Q: What does HSE06 give for a N-for-O substitution in monoclinic Nb2O13Se4 (space group No. 7) (Wyckoff position 2a (0.18, 0.01, 0.05))?
A: The triple donor level (3+/2+) above Ev is 0.74 eV and the triple donor level (3+/2+) below Ec is 2.98 eV.

Q: What does r²SCAN give for tetragonal CaSr2SiO5 (space group No. 130)?
A: The average volume per atom is 15 Å^3/atom.

Q: What does HSE06 give for monoclinic Bi2Ba2O2Se3 (space group No. 12)?
A: The E_f is -1.6 eV atom⁻¹.

Q: What does r²SCAN give for monoclinic Sn3InLa3 (space group No. 12)?
A: The electric field gradient Vzz at In is 5.96 ×10²¹ V/m², the (Vxx − Vyy)/Vzz at the In site is 0.48, the abs(CQ) for In is 111 MHz and the max. NQR freq. (In) is 18.2 MHz.

Task: estimate the r²SCAN result for the (01-12) surface of FeTi2(PO4)3 (space group R-3c) (ending in half a plane of O over half a plane of Fe, half a plane of O and 2 O).
Answer: outward shift δz of outer O atoms with respect to mid-slab -0.21 Å

Task: estimate the r2SCAN+rVV10 result for cubic Ba4As3 (space group No. 220).
Answer: incompressibility 35 GPa

Task: estimate the r2SCAN+U result for ScV2O6 (space group Cm).
Answer: average vibrational frequency of the scandium atoms 232 cm⁻¹, average vibrational frequency of the vanadium atoms 381 cm⁻¹ and average vibrational frequency of the oxygen atoms 434 cm⁻¹

Q: What does HSE06 give for monoclinic Li3NaFr2P2 (space group No. 6)?
A: The mixing enthalpy with respect to Pmmn FrNa2P and Pmmn FrLi2P is 30.09 meV atom⁻¹.

Q: What does r²SCAN give for tetragonal PdCu2Cr (space group No. 123)?
A: The average volume per atom is 13 Å^3/atom.

Task: estimate the r2SCAN+rVV10 result for Cmc21 WP2(021) on I-42d ZnSiAs2(100) (remark: this method failed a lab check: work of separation).
Answer: interfacial work of separation 1.30 J m-2

Task: estimate the r²SCAN result for trigonal Sn2NiCo6Si2 (space group No. 156) (constrained to the Co6NiGe2Si2 lattice).
Answer: electronic density of states near the Fermi level (within about 0.4 eV) 0.642 states/eV per atom, DOS spin polarization near EF -26.84 % and maximum site-projected spin moment 1.501 μ_B

Q: What does r²SCAN give for tetragonal AlAg3Pd12 (space group No. 123)?
A: The resistivity × MFP, worst axis is 8.71 ×10⁻¹⁶ Ω m².

Q: What does r²SCAN give for cubic Cr4GaAgSe8 (space group No. 216)?
A: The energy above the convex hull is 0.0 meV atom⁻¹, the cohesive energy of the solid is 3.62 eV atom⁻¹ and the calculated density is 5.60 g/cc.

Task: estimate the r2SCAN with HSE06 band edges result for H vacancy in Rb4Mg3H10 (space group Cmce) (site 8f at 0 0.24 0.36).
Answer: number of unpaired electrons in the +1 charge state 0.00, number of unpaired electrons in the 0 charge state 1 and number of unpaired electrons in the -1 charge state 0.00

Q: What does r2SCAN+rVV10 give for triclinic C18H4F4N4S4 (space group No. 2)?
A: The energy above the convex hull is 302 meV atom⁻¹, the cohesive energy of the solid is 5.49 eV atom⁻¹ and the calculated density is 1.99 g/cc.

Q: What does HSE06 give for monoclinic UCaNa2Te4 (space group No. 10)?
A: The theoretical band gap is 1.5 eV.

Task: estimate the r2SCAN+rVV10 result for tetragonal Pd6PtRh (space group No. 123).
Answer: electronic density of states near the Fermi level (within about 0.4 eV) 1.578 states/eV per atom

Task: estimate the r²SCAN result for tetragonal GaRh2CaSi (space group No. 107).
Answer: absorption cross section per unit volume of a small sphere in water from 400 to 700 nm 18 μm²/μm³ and absorption cross section per unit volume of a small sphere in water from 700 to 1350 nm 7.0 μm²/μm³

Task: estimate the HSE06 result for Cs2SnPbSe6 (space group P1) (remark: doubtful: it relaxed to a cell whose proportions differ from the given one's by over 8%).
Answer: theoretical smallest valence-to-conduction band gap at the same k-point 1.485 eV and reciprocal of the direction-averaged inverse hole effective mass 1.913 m₀

Q: What does r2SCAN+SOC give for n-type conduction in monoclinic CuGe2P3 (space group No. 9) (remark: The undoped crystal's own electrons and holes change the coefficient by 10 μV/K or more up to 10¹⁸ per cm³ at 300 K, up to 10¹⁹ at 600 K and up to 10²⁰ at 900 K, and the second set's often at heavier doping and lower temperature too. Those values hang on the gap, and on giving electrons and holes the same relaxation time. r2SCAN usually makes a gap too narrow. HSE06 gives these bands a gap of 0.64 eV)?
A: The thermopower S with 1e+18 carriers/cm³ at 600 K is -48 μV K⁻¹, the thermopower S with 1e+19 carriers/cm³ at 600 K is -201 μV K⁻¹, the thermopower S with 1e+20 carriers/cm³ at 600 K is -127 μV K⁻¹ and the thermopower S with 1e+21 carriers/cm³ at 600 K is -80 μV K⁻¹.

Task: estimate the r²SCAN result for tetragonal Cu6BaP2 (space group No. 123).
Answer: imaginary part of the interband dielectric function at 0.5 eV 7.7, imaginary part of the interband dielectric function at 0.75 eV 10, imaginary part of the interband dielectric function at 1 eV 18, imaginary part of the interband dielectric function at 1.25 eV 15, imaginary part of the interband dielectric function at 1.5 eV 14 and imaginary part of the interband dielectric function at 2 eV 14

Task: estimate the r2SCAN+rVV10 result for Zr3TiSe8 (space group R-3m).
Answer: modulus of rigidity 16.8 GPa, elastic modulus (E) 43.2 GPa, Poisson's ratio ν 0.28, calculated density 5.17 g/cc, bulk modulus 27.4 GPa and A^U 11

Task: estimate the PET-OMat-S (machine-learned potential) result for tetragonal Au3CaSi (space group No. 107).
Answer: incompressibility 83 GPa

Task: estimate the PBEsol result for cubic AlZnAgSc (space group No. 216).
Answer: lowest optical phonon frequency at Γ (imaginary shown as negative) 121.7 cm⁻¹

Task: estimate the r²SCAN result for a self-localized electron in monoclinic ZnAgPO4 (space group No. 14) (remark: no self-trapped carrier was found).
Answer: polaron binding energy 0.00 eV

Task: estimate the r²SCAN result for tetragonal Sn4Au3AgBa2 (space group No. 115).
Answer: density of states at the Fermi energy 0.41 per eV per atom

Task: estimate the HSE06 result for Nb on W's site next to a vacancy of W in 2H-WSe2 (space group P63/mmc) (remark: shallow levels aren't counted).
Answer: maximum stable defect charge q 0 e and lowest stable charge state q_min -3 e

Task: estimate the r²SCAN result for rhombohedral MoAg3O3F3 (space group No. 146).
Answer: dNN(Mo–O) 1.77 Å, dNN(Mo–F) 2.09 Å, dNN(Ag–O) 2.31 Å and dNN(Ag–F) 2.37 Å

Task: estimate the r2SCAN+rVV10 result for I4/mcm Hf2Ge(112) on Pm-3m NiAl(111).
Answer: interfacial work of separation 3.60 J m-2, minimum atom–atom distance between film and substrate 2.34 Å and contact potential difference (CPD) -0.72 eV

Q: What does r²SCAN give for orthorhombic GaZn2SrGe (space group No. 44)?
A: The imaginary part of the interband dielectric function at 3 eV is 18 and the imaginary part of the interband dielectric function at 5 eV is 6.1.

Task: estimate the r²SCAN result for tetragonal PdPtCoSi3 (space group No. 99) (at 10 GPa).
Answer: average volume per atom 12 Å^3/atom

Q: What does PET-MAD-S 1.6 (machine-learned potential) give for AlZrIn6 (space group P4/mmm)?
A: The lowest optical phonon frequency at Γ (imaginary shown as negative) is 50.58 cm⁻¹.